Within DFT-r2SCAN, C<sub>2</sub>SSbZr<sub>4</sub> in P-6m2 is found to have a bulk modulus of 156 GPa.
In<sub>4</sub>Pd<sub>5</sub>Pt<sub>4</sub> in I4/m was studied in DFT-r2SCAN, where its 400–700 nm absorption cross section per volume of a sphere in water in the small-particle limit equals 21 μm²/μm³ and its 700–1350 nm absorption cross section per volume of a sphere in water in the small-particle limit equals 4.9 μm²/μm³.
O<sub>Sb</sub> in BaMg<sub>2</sub>Sb<sub>2</sub> in P-3m1 (growth conditions giving the lowest defect formation energy) was studied in r²SCAN+rVV10 with HSE06 band edges, where its formation energy E<sub>f</sub> of the defect with charge +1 for a Fermi level at the top of the valence band equals 1.98 eV, its formation energy E<sub>f</sub> of the defect with charge 0 for a Fermi level at the top of the valence band equals 2.83 eV and its formation energy E<sub>f</sub> of the defect with charge -1 for a Fermi level at the top of the valence band equals 4.15 eV.
AgAu<sub>2</sub>Sn in Pm was studied in HSEsol, where its D(E) averaged from about 0.2 eV below to about 0.2 eV above E<sub>F</sub> equals 0.279 states/eV per atom and its average Fermi velocity equals 10.40 10⁵ m/s.
HAlS2 in Pmn21 was studied in r²SCAN+D3(BJ), where its average volume per atom equals 16.0 Å³ per atom.
Within MACE-MPA-0 (machine-learned potential), beta-cristobalite silica in I-42d is found to have a lowest optical phonon frequency at Γ (imaginary shown as negative) of 119.8 1/cm.
Cm<sub>2</sub>O<sub>2</sub>Se in P-3m1 was studied in DFT-r2SCAN, where its ΔE to next VB (same spin) equals 0.00 eV.
a RuAl (110)/OsO<sub>2</sub> (101) stack was studied in r²SCAN+rVV10 (remark: this method failed its lab check), where its interfacial cleavage energy equals 2.88 J m⁻², its work of adhesion (lesser of the work of separation and twice the metal surface energy) equals 2.88 J m⁻² and its equilibrium wetting angle θ<sub>eq</sub> equals 86 degrees.